With r2SCAN, we obtain for the indium vacancy (V_In) in CuAu-I ordered InGaAs2 (atomically ordered alloy) (remark: v_In can rearrange into a lower defect; at or just beyond a band edge in HSE06) a (-2/-3) defect level above the top of the valence band of 0.50 eV.

With r2SCAN0, we obtain for ordered chalcopyrite zinc tin diphosphide a high-frequency dielectric constant of 8.90. Experiment gives it an electronic permittivity of 8.08 (chalcopyrite, 300 K).

With HSE06, we obtain for the silicon-strontium pair (Si_Hf–Sr_Hf) in ferroelectric orthorhombic hafnium(IV) oxide a binding energy Eb (positive = bound) for EF = Ev + Eg/2 of 0.86 eV.

Calculations on tetragonal Mg2Pt5B [I4mm] with PBEsol+SOC yield a phonon energy at 50% accumulation of the 77 K electrical resistivity of 9.7 meV.

With r2SCAN, we obtain for cubic NaOsF6 [Fm-3m] an average electron effective mass of 14.00 m_e.

With GAM, we obtain for an oxygen dopant on a nitrogen site (O_N) (site 5 of 5) in trigonal In4Al2N5P [P3m1] (on 1 of 15 sublattice sites) (remark: doubtful) a ΔE_sub of -2.4 eV.

With r2SCAN, we obtain for monoclinic Ca2Pt2Ge [C2/c] an ω_max of 237 cm⁻¹, an average phonon frequency of 136 cm⁻¹, a Debye temperature θD from the average phonon frequency of 261 K, a width of the widest forbidden frequency range between phonon bands of 0 cm⁻¹, an energy of zero-point lattice vibrations of 25.3 meV atom⁻¹ and a cV(298 K) of 0.220 kJ/(kg K).

With PBEsol+SOC, we obtain for rhombohedral LiCuRuBr6 [R3] a largest local spin magnetic moment μ_spin of 0.930 Bohr magnetons and a magnitude of the largest atomic orbital magnetic moment of 0.134 Bohr magnetons.

With HSE06, we obtain for tetragonal SrSnN2 [I-42d] a volumetric mass density of 5.739 g/cc, a mean nearest-neighbour distance of 2.193 angstrom, a length of lattice vector a of 5.883 angstrom, a unit cell dimension c of 7.838 angstrom and an average distance from the Sn site to its 4 nearest neighbors of 2.067 angstrom.

With HSE06, we obtain for tetragonal Rb2TiMoN4 [I-4] a calculated minimum direct energy gap of 2.47 eV and a calculated SOC-corrected band gap of 2.34 eV.

With r2SCAN, we obtain for CrSi2-type tantalum digermanide a softest optical mode frequency at q = 0 (negative if unstable) of 73.07 cm⁻¹.

With r2SCAN, we obtain for triclinic SrCa2Si3O9 [P-1] a non-SOC r2SCAN band gap of 5.43 eV.